We ran r²SCAN on nickel digermanide in Fm-3m and found that its unit cell volume (12 atoms) is 183.5 Å³.

When Se5TeY5 in C2/m is calculated with r2SCAN+rVV10, the cell volume is 584.8 Å³ and the number of atoms in the cell is 22.

We ran LDA on GeSi3 in P2/m and found that its volume of the unit cell is 162.6 Å³ and its number of formula units Z is 2.

We ran LDA on GaIn2Zr3 in P4/mmm and found that its unit cell volume is 118.2 Å³ and its number of atoms in the cell is 6.

When Ag2KO4P in I-42m is calculated with PBEsol, the conventional cell volume is 225.8 Å³ and the number of formula units Z is 2.

When HfO5Ti2 in Cmcm is calculated with HSE06, the volume of the unit cell is 405.1 Å³ and the number of formula units Z is 4.

We ran WC on MgS3Se3Zn5 in P3m1 and found that its unit cell volume is 255.7 Å³ and its number of atoms in the cell is 12.

When Na3PO4 in Pnma is calculated with r2SCAN+rVV10, the cell volume (32 atoms) is 433.0 Å³.

When YbH4As2 in I41/amd is calculated with MACE-MPA-0 (machine-learned potential), the conventional cell volume is 473.1 Å³ and the number of formula units Z is 4.

When GaAl4N3As2 in R3m is calculated with PBEsol, the volume of the conventional unit cell (hexagonal axes) is 435.3 Å³ and the number of atoms in the cell is 30.

We ran r²SCAN on GeLiLuO4 in Imma and found that its unit-cell volume is 318.1 Å³ and its number of atoms in the cell is 28.

When Br2Cl4Rb2Ru in I4/mmm is calculated with LDA, the unit cell volume (Z = 2) is 454.9 Å³.

We ran PET-OMAD-S+D3(BJ) (machine-learned potential) on Ga3P2As in Imm2 and found that its cell volume is 243.7 Å³ and its number of atoms in the cell is 12.

When ScAg3In in Cmcm is calculated with r²SCAN, the unit cell volume is 374.8 Å³, the number of atoms in the cell is 20 and the volume per atom is 18.74 Å³.

When AuCu3Mg2 in R-3m is calculated with mBEEF, the cell volume (hexagonal axes, Z = 3) is 267.9 Å³.

When Zn2GeO4 in R-3 is calculated with r2SCAN+D3(BJ), the conventional cell volume (hexagonal axes, Z = 18) is 1659 Å³ and the volume per atom is 13.17 Å³.

When OsIr2B2 in I4/mmm is calculated with r²SCAN, the conventional cell volume is 112.0 Å³ and the number of formula units Z is 2.

When Cd2HgS2Se in Cm is calculated with PET-MAD-S 1.6 (machine-learned potential), the unit cell volume is 321.0 Å³ and the number of formula units Z is 2.

When anatase-type zirconia is calculated with rigid-ion Morse (force field), the cell volume (Z = 4) is 171.0 Å³.

We ran rVV10 on beta-krypton difluoride and found that its volume of the conventional unit cell (6 atoms) is 118.5 Å³.

We ran PBEsol on Mg2La2Sb2N in I4/mmm and found that its volume of the unit cell is 327.7 Å³ and its number of formula units Z is 2.

When Ti3ZrO8 in I-42m is calculated with PBEsol, the cell volume is 242.9 Å³ and the number of formula units Z is 2.

When C40 niobium disilicide in P6222 is calculated with HISS, the conventional cell volume (Z = 3) is 128.4 Å³.

We ran r²SCAN on CsInO8W2 in P-3m1 and found that its cell volume is 244.9 Å³ and its number of atoms in the cell is 12.

We ran PBEsol on Fe5Sn in Cmmm and found that its unit cell volume (Z = 2) is 149.0 Å³.

We ran PBEsol on Bh CoPt in P-6m2 and found that its unit cell volume is 26.14 Å³ and its number of atoms in the cell is 2.

When HfO6Pb2Ti in Pmm2 is calculated with PBEsol, the unit-cell volume (10 atoms) is 133.1 Å³.

When Ag3Al2Ca in Cmmm is calculated with optB88-vdW, the conventional cell volume (12 atoms) is 238.6 Å³.

We ran r2SCAN+U on BaF6Hg2 in I4/mmm and found that its cell volume V is 286.4 Å³ and its number of formula units Z is 2.

We ran optB88-vdW on AgCdLaP2 in P3m1 and found that its unit cell volume (5 atoms) is 115.8 Å³.

We ran MACE-MPA-0 (machine-learned potential) on In2Al5P5Sb2 in R3m and found that its cell volume V (hexagonal axes, 42 atoms) is 1038 Å³ and its volume per atom is 24.71 Å³.

We ran PBEsol on B2 AlPt in Pm-3m and found that its unit cell volume is 28.67 Å³ and its number of atoms in the cell is 2.